{"compound": "ordered Cd0.25Hg0.75Te", "space_group": "P-4m2", "system": "neutral Te vacancy (next to 4 Hg), vs. pure elements, 32 atoms/cell", "method": "PET-MAD-S 1.6 (machine-learned potential)", "formation energy [eV]": 1.98}
{"compound": "SnGe2STe2", "space_group": "P3m1", "system": "neutral Sn vacancy, vs. pure elements, 24 atoms/cell", "method": "MS0", "remark": "doubtful: it includes the strain energy of another functional's geometry", "formation energy [eV]": 0.73}
{"compound": "BiRhMg2O6", "space_group": "R3", "system": "neutral Bi interstitial, vs. pure elements, 40 atoms/cell", "method": "r2SCAN meta-GGA", "formation energy [eV]": 2.13}
{"compound": "orthorhombic CoMnGe", "system": "neutral Ge vacancy, Ge-rich regime", "method": "r2SCAN meta-GGA", "formation energy [eV]": 2.23}
{"compound": "LiSrCrF6", "space_group": "P312", "system": "neutral Cr interstitial, 27-atom cell, from the pure elements", "method": "HSE06 hybrid DFT", "remark": "doubtful: it includes the strain energy of another functional's geometry", "formation energy [eV]": 1.88}
{"compound": "CuScSrTe3", "space_group": "P2_1/m", "system": "neutral Te vacancy (4-fold site), vs. pure elements, 24 atoms/cell", "method": "GGA-PBEsol", "formation energy [eV]": 2.65}
{"compound": "lead metastannate (PbSnO3)", "space_group": "C2/c", "system": "neutral antisite Pb on the Sn sublattice (site 1 of 2), vs. pure elements, 40 atoms/cell", "method": "GAM", "remark": "doubtful: it includes the strain energy of another functional's geometry", "formation energy [eV]": 3.02}
{"compound": "Sn6InCu3Au2", "space_group": "Cm", "system": "neutral antisite Au on the Cu sublattice (next to 1 Cu, 1 In and 6 Sn), vs. pure elements, 36 atoms/cell", "method": "HSE06 hybrid DFT", "remark": "doubtful: it includes the strain energy of another functional's geometry", "formation energy [eV]": -0.25}
{"compound": "PbLi2GeCl6", "space_group": "R3", "system": "neutral antisite Ge on the Cl sublattice (site 2 of 2), vs. pure elements, 40 atoms/cell", "method": "WC", "remark": "doubtful: it includes the strain energy of another functional's geometry", "formation energy [eV]": 4.25}
{"compound": "Zr3Li4S8", "space_group": "R-3m", "system": "neutral S vacancy, S-rich regime", "method": "r2SCAN meta-GGA", "formation energy [eV]": 2.52}